BeCd₄S₂Te₃ in R3m; DFT-r2SCAN; cell volume (hexagonal axes, 30 atoms): 857.2 Å³
CdCu₂S₂SiTe₂ in Fmm2; r2SCAN+rVV10; cell volume (32 atoms): 734.7 Å³; volume per atom: 22.96 Å³
Cu₂PdTiZn in P2₁/m; DFT-r2SCAN; cell volume: 134.7 Å³; number of atoms in the cell: 10
HfMoSe₂Te₂ in P3̄m1; optB88-vdW; cell volume (6 atoms): 153.2 Å³
AlN₈Sc₇ in C2/m; DFT-PBEsol; cell volume: 346.2 Å³; number of formula units Z: 2
KLiTeBr4Cl2 in C2; DFT-HSE06; cell volume (Z = 2): 599.9 Å³
Al₅AuW₂ in P4/mmm; PET-OMAD-S (machine-learned potential); cell volume: 122.1 Å³; number of formula units Z: 1
AuGaTi in F4̄3m; DFT-r2SCAN; cell volume: 221.3 Å³; number of atoms in the cell: 12
T1-phase sodium niobium oxide in Cmcm; DFT-PBE; cell volume: 485.2 Å³; number of atoms in the cell: 40
Ag₂CdGeSeTe₃ in Cm; r2SCAN+rVV10; cell volume (16 atoms): 482.2 Å³
Sc3InAlN5 in Cm; DFT-PBE; cell volume: 225.2 Å³; number of formula units Z: 2; volume per atom: 11.26 Å³
Ag₃Sr in Pnma; DFT-r2SCAN; cell volume (Z = 4): 376.5 Å³; volume per atom: 23.53 Å³
wurtzite gallium(III) nitride; PBE+D3; cell volume (Z = 2): 46.87 Å³; volume per atom: 11.72 Å³
cubic perovskite lead hafnium oxide; CHGNet 0.3.0 (machine-learned potential); cell volume: 71.68 Å³; number of atoms in the cell: 5
Pd₂Si₂Y in I4/mmm; DFT-PBEsol; cell volume: 166.4 Å³; number of atoms in the cell: 10
Au₃InSb₂ in Cmcm; N12; cell volume (Z = 4): 552.1 Å³